DFT results

Calculations on a-Ba0.6Al0.4O1.2 in contact with InGaAs2 with r2SCAN with hybrid band edges (remark: a learned potential made the glass; this method failed its lab check) yield a CBM of Ba0.6Al0.4O1.2 relative to InGaAs2 of 2.666 eV and a VBM of InGaAs2 relative to Ba0.6Al0.4O1.2 of 2.172 eV.

With r2SCAN+rVV10 with HSE06 band edges, we obtain for the Pd(001)/X2 oxyorthosilicate-type Y2SiO5(−111) interface a Φ_Bn of 3.39 eV.

Calculations on the 1L-SnO/Zn(10-10) interface with r2SCAN+rVV10 with HSE06 band edges (remark: this method failed a lab check: a barrier's change between two contacts, against spectra) yield a Φ_Bn of 1.775 eV and a Φ_Bp of 2.214 eV.

With r2SCAN+rVV10 with HSE06 band edges, we obtain for rhombohedral Pt2Te3(0001)/trigonal Pr2O2Se(0001) (remark: this method failed a lab check: a barrier's change between two metals on one substrate; 4f levels left out) a Φ_Bn of 2.45 eV and a Φ_Bp of 0.55 eV.

With r2SCAN+rVV10 with HSE06 band edges, we obtain for cubic Cu(111)/orthorhombic Ca3GeO(121) (remark: this method failed a lab check: a barrier's change between two metals on one substrate) a Φ_Bn of 0.98 eV and a Φ_Bp of -0.37 eV.

With r2SCAN+rVV10 with HSE06 band edges, we obtain for the 1L-GeSe/RuAl(110) interface (remark: the sheet didn't stay whole; this method failed a lab check: a barrier's change between two contacts, against spectra) a Φ_Bn of 0.888 eV and a Φ_Bp of 0.983 eV.

Calculations on hexagonal WN(10-10)/cubic InP(110) with r2SCAN+rVV10 with HSE06 band edges (remark: this method failed a lab check: a barrier's change between two metals on one substrate) yield a Φ_Bn of 0.55 eV and a Φ_Bp of 0.84 eV.

With r2SCAN+rVV10 with HSE06 band edges, we obtain for cubic TiN(100)/tetragonal Cu2CdSnTe4(001) (remark: this method failed a lab check: a barrier's change between two metals on one substrate) a Φ_Bn of -0.0425 eV and a Φ_Bp of 0.555 eV.

Calculations on the Na(110)/Sr-terminated orthorhombic perovskite-type SrHfO3(010) interface with r2SCAN+rVV10 with HSE06 band edges yield a Φ_Bn of 1.86 eV.

With r2SCAN+rVV10 with HSE06 band edges, we obtain for the 1L-PdSe2/IrO2(110) interface (remark: this method failed a lab check: a barrier's change between two contacts, against spectra) a Φ_Bn of 1.29 eV and a Φ_Bp of 0.954 eV.

Calculations on tetragonal V3B2(100)/tetragonal PdSe(001) with r2SCAN+rVV10 with HSE06 band edges (remark: this method failed a lab check: a barrier's change between two metals on one substrate) yield a Φ_Bn of 0.148 eV and a Φ_Bp of 0.760 eV.

With r2SCAN+rVV10 with HSE06 band edges, we obtain for cubic Ta(100)/tetragonal AgGaS2(110) (remark: this method failed a lab check: a barrier's change between two metals on one substrate) a Φ_Bn of 0.646 eV and a Φ_Bp of 1.63 eV.

Calculations on cubic AuZn(100)/hexagonal AlN(10-10), lattice match 2 with r2SCAN+rVV10 with HSE06 band edges (remark: this method failed a lab check: a barrier's change between two metals on one substrate) yield a Φ_Bn of 3.04 eV and a Φ_Bp of 2.60 eV.

Calculations on I4/mcm Co2B(101) on P4mm PbTiO3(100) with r2SCAN+rVV10 with HSE06 band edges (remark: this method failed a lab check: a barrier's change between two metals on one substrate) yield a Φ_Bn of 0.93 eV and a Φ_Bp of 1.93 eV.

Calculations on the 1L-PtS2/NiAl(110) interface with r2SCAN+rVV10 with HSE06 band edges (remark: the sheet didn't stay whole; this method failed a lab check: a barrier's change between two contacts, against spectra) yield a Φ_Bn of 1.26 eV and a Φ_Bp of 1.39 eV.

Calculations on cubic Au(111)/orthorhombic SrTa2O6(100) with r2SCAN+rVV10 with HSE06 band edges (remark: this method failed a lab check: a barrier's change between two metals on one substrate) yield a Φ_Bn of 1.19 eV and a Φ_Bp of 3.61 eV.

In experiments on TaSi2 on SiC (6H), the Schottky barrier for electrons is 1.8 eV ((000-1) face, n-type, C-face, as-deposited contact). With r2SCAN with HSE06 band edges, we obtain for a TaSi2 contact on 4H-SiC(0001) (remark: this method failed its lab check) a Φ_Bn of 1.62 eV and a Φ_Bp of 1.52 eV.

With r2SCAN+rVV10 with HSE06 band edges, we obtain for cubic Ca(110)/hexagonal GaN(11-20) (remark: this method failed a lab check: a barrier's change between two metals on one substrate) a Φ_Bn of 0.99 eV and a Φ_Bp of 2.21 eV.

With r2SCAN with HSE06 band edges, we obtain for a Sc5Sn3 contact on AlGaAs2(001) (remark: this method failed its lab check) a Φ_Bn of 0.72 eV and a Φ_Bp of 1.02 eV.

With r2SCAN with HSE06 band edges, we obtain for a V3Sn contact on GaN(10-10) (remark: this method failed its lab check) a Φ_Bn of 0.33 eV and a Φ_Bp of 2.82 eV.

With r2SCAN+rVV10 with HSE06 band edges, we obtain for cubic Cu(111)/orthorhombic Mg2PN3(100) (remark: this method failed a lab check: a barrier's change between two metals on one substrate) a Φ_Bn of 3.36 eV and a Φ_Bp of 1.79 eV.

Calculations on a Ru2Si contact on AlP(110) with r2SCAN with HSE06 band edges (remark: this method failed a lab check: a barrier's change between two contacts on one III–V crystal; this method failed a lab check: a barrier's change between two nitrides or other such compounds on Si or Ge) yield a Φ_Bn of 0.53 eV and a Φ_Bp of 1.72 eV.

Calculations on an Au contact on CdZnTe2(110) with r2SCAN with HSE06 band edges (remark: this method failed a lab check: a barrier's change between two contacts on one III–V crystal; this method failed a lab check: a barrier's change between two nitrides or other such compounds on Si or Ge) yield a Φ_Bn of 0.69 eV and a Φ_Bp of 0.78 eV.

With r2SCAN+rVV10 with HSE06 band edges, we obtain for tetragonal Y2BiO2(001)/rhombohedral MgB9N(0001) (remark: this method failed a lab check: a barrier's change between two metals on one substrate) a Φ_Bn of 1.04 eV and a Φ_Bp of 1.32 eV.

Calculations on tetragonal Mo3B2(201)/cubic NiO(100) with r2SCAN+rVV10 with HSE06 band edges (remark: this method failed a lab check: a barrier's change between two metals on one substrate) yield a Φ_Bn of 2.34 eV and a Φ_Bp of 2.29 eV.

With r2SCAN+rVV10 with HSE06 band edges, we obtain for cubic Al(111)/monoclinic AlNbO4(110) (remark: this method failed a lab check: a barrier's change between two metals on one substrate) a Φ_Bn of 0.807 eV and a Φ_Bp of 4.31 eV.

Calculations on a PdGa5 contact on SiGe(001) with r2SCAN with HSE06 band edges (remark: this method failed its lab check) yield a Φ_Bn of 0.84 eV and a Φ_Bp of 0.19 eV.

With r2SCAN+rVV10 with HSE06 band edges, we obtain for Fm-3m Au(110) on R-3m KNdS2(10-14) (remark: this method failed a lab check: a barrier's change between two metals on one substrate; 4f levels left out) a Φ_Bn of 1.01 eV and a Φ_Bp of 2.06 eV.

Calculations on a ZrNi2Si2 contact on c-BN(110) with r2SCAN with HSE06 band edges (remark: this method failed its lab check) yield a Φ_Bn of 2.80 eV and a Φ_Bp of 2.98 eV.

Calculations on orthorhombic AuSn4(010)/cubic BP(100) with r2SCAN+rVV10 with HSE06 band edges (remark: this method failed a lab check: a barrier's change between two metals on one substrate) yield a Φ_Bn of 1.37 eV and a Φ_Bp of 0.577 eV.

Calculations on cubic Nb(100)/tetragonal SrWO4(001) with r2SCAN+rVV10 with HSE06 band edges (remark: this method failed a lab check: a barrier's change between two metals on one substrate) yield a Φ_Bn of 0.861 eV and a Φ_Bp of 5.09 eV.

With r2SCAN with HSE06 band edges, we obtain for a Ti3SiC2 contact on InAlP2(001) (remark: this method failed a lab check: a barrier's change between two contacts on one III–V crystal; this method failed a lab check: a barrier's change between two nitrides or other such compounds on Si or Ge) a Φ_Bn of 0.78 eV and a Φ_Bp of 1.45 eV.